crystal & space group & method & remark & result \\
\hline
PdAg2P2O7 & No. 15 & r²SCAN + spin-orbit coupling & The undoped crystal's own electrons and holes change the coefficient by 10 μV/K or more up to 10¹⁸ per cm³ at 900 K, and the second set's often at heavier doping and lower temperature too. Those values hang on the gap, and on giving electrons and holes the same relaxation time. r2SCAN usually makes a gap too narrow. HSE06 gives these bands a gap of 3.13 eV & undoped conductivity over relaxation time (900 K) 0.00063 ×10¹⁸ per Ω m s \\
PtZrGe & No. 62 & r²SCAN + spin-orbit coupling & The undoped crystal's own electrons and holes change the coefficient by 10 μV/K or more up to 10²⁰ per cm³ at 300 K, up to 10²¹ at 600 K and up to 10²¹ at 900 K, and the second set's often at heavier doping and lower temperature too. Those values, of which some even have their sign reversed, hang on the overlap, and on giving electrons and holes the same relaxation time. HSE06 gives these bands no gap & undoped conductivity over relaxation time (c, 300 K) 11 ×10¹⁸ per Ω m s; undoped conductivity over relaxation time (c, 600 K) 18 ×10¹⁸ per Ω m s; undoped conductivity over relaxation time (c, 900 K) 25 ×10¹⁸ per Ω m s \\
SnCdNa2 & No. 194 & r²SCAN + spin-orbit coupling & The undoped crystal's own electrons and holes change the coefficient by 10 μV/K or more up to 10²⁰ per cm³ at 300 K, up to 10²⁰ at 600 K and up to 10²⁰ at 900 K, and the second set's often at heavier doping and lower temperature too. Those values, of which some even have their sign reversed, hang on the overlap, and on giving electrons and holes the same relaxation time. r2SCAN can close a real gap & undoped conductivity over relaxation time (300 K) 19 ×10¹⁸ per Ω m s; undoped conductivity over relaxation time (600 K) 21 ×10¹⁸ per Ω m s; undoped conductivity over relaxation time (900 K) 24 ×10¹⁸ per Ω m s \\
ZnCuAgGeTe4 & No. 82 & r²SCAN + spin-orbit coupling & The undoped crystal's own electrons and holes change the coefficient by 10 μV/K or more up to 10²⁰ per cm³ at 300 K, up to 10²⁰ at 600 K and up to 10²⁰ at 900 K, and the second set's often at heavier doping and lower temperature too. Those values, of which some even have their sign reversed, hang on the overlap, and on giving electrons and holes the same relaxation time. r2SCAN can close a real gap. HSE06 gives these bands a gap of 0.19 eV & undoped conductivity over relaxation time (a, 300 K) 10 ×10¹⁸ per Ω m s; undoped conductivity over relaxation time (a, 600 K) 12 ×10¹⁸ per Ω m s; undoped conductivity over relaxation time (a, 900 K) 16 ×10¹⁸ per Ω m s; undoped conductivity over relaxation time (c, 300 K) 8.5 ×10¹⁸ per Ω m s; undoped conductivity over relaxation time (c, 600 K) 9.9 ×10¹⁸ per Ω m s; undoped conductivity over relaxation time (c, 900 K) 12 ×10¹⁸ per Ω m s \\